{"formula": "Sr2Co(PO4)2", "sg": "P21/c", "case": "(010) surface, ending in Sr over O, from the bulk band edges", "xc": "r2SCAN+U", "surface electron affinity (EA) [eV]": 1.6}
{"formula": "Cd4HgSeTe4", "sg": "Cm", "case": "(010) face, 9.1 Å film", "xc": "DFT-HSE06", "surface electron affinity (EA) [eV]": 3.8}
{"formula": "perovskite YRuO3", "case": "(001) face, terminated by 2 O over O, from the bulk band edges", "xc": "DFT-r2SCAN", "surface electron affinity (EA) [eV]": 4.1}
{"formula": "K2MnF6", "sg": "Fm-3m", "case": "(331) face, terminated by half a plane of F over half a plane of KF, half a plane of Mn, half a plane of KF, 2 F, half a plane of F and KF, from the bulk band edges", "xc": "r2SCAN+U", "surface electron affinity (EA) [eV]": 4.8}